First-principles data

[r²SCAN] La2NTeF (No. 119) (remark: signs depend on the cell's orientation): piezoelectric strain coefficient d15 = 34.1 pC/N, piezoelectric strain coefficient d31 = -1.3 pC/N
[r²SCAN] ScP3O9 (No. 9) (remark: signs depend on the cell's orientation): piezoelectric strain coefficient d31 = 0.4 pC/N, piezoelectric strain coefficient d32 = -0.8 pC/N, piezoelectric strain coefficient d33 = 1.3 pC/N, piezoelectric strain coefficient d35 = 1.8 pC/N
[r²SCAN] Ho3TaO7 (C2221) (remark: signs depend on the cell's orientation): piezoelectric strain coefficient d14 = -1.2 pC/N, piezoelectric strain coefficient d25 = 0.4 pC/N, piezoelectric strain coefficient d36 = -3.5 pC/N
[r²SCAN+rVV10 and r²SCAN] MgGaAlTe2Se2 (No. 5) (remark: signs depend on the cell's orientation): piezoelectric strain coefficient d14 = 0.2 pC/N, piezoelectric strain coefficient d16 = 4.0 pC/N, piezoelectric strain coefficient d21 = 3.8 pC/N, piezoelectric strain coefficient d22 = -1.8 pC/N, piezoelectric strain coefficient d23 = -2.3 pC/N, piezoelectric strain coefficient d25 = 2.2 pC/N
[r²SCAN] Be2GeSiAs4 (No. 82) (remark: signs depend on the cell's orientation): piezoelectric strain coefficient d14 = -2.2 pC/N, piezoelectric strain coefficient d15 = -0.1 pC/N, piezoelectric strain coefficient d31 = -0.2 pC/N, piezoelectric strain coefficient d36 = -2.0 pC/N
[r²SCAN] LuY3O6 (C2) (remark: signs depend on the cell's orientation): piezoelectric strain coefficient d14 = 0.1 pC/N, piezoelectric strain coefficient d16 = 0.3 pC/N, piezoelectric strain coefficient d21 = 0.0 pC/N, piezoelectric strain coefficient d22 = 0.0 pC/N, piezoelectric strain coefficient d23 = 0.2 pC/N, piezoelectric strain coefficient d25 = 0.0 pC/N
[PBEsol+U] Ag3FeF8 (silver iron fluoride) (No. 1) (remark: signs depend on the cell's orientation): piezoelectric strain coefficient d21 = 5.5 pC/N, piezoelectric strain coefficient d22 = -5.2 pC/N, piezoelectric strain coefficient d23 = 0.3 pC/N, piezoelectric strain coefficient d24 = -4.7 pC/N, piezoelectric strain coefficient d25 = 3.7 pC/N, piezoelectric strain coefficient d26 = -1.9 pC/N
[r²SCAN] RbGa3(SeO3)2F6 (No. 186) (remark: signs depend on the cell's orientation): piezoelectric strain coefficient d15 = 12.3 pC/N, piezoelectric strain coefficient d31 = 0.8 pC/N, piezoelectric strain coefficient d33 = 2.1 pC/N